Simulation summary

DFT-PBEsol run on orthorhombic Co2PtPdNi4 (space group No. 25) finished: unit cell volume = 92.86 Å³, number of formula units Z = 1, volume per atom = 11.61 Å³
r2SCAN+rVV10 run on orthorhombic Zr8In (space group No. 63) finished: unit cell volume (36 atoms) = 825.8 Å³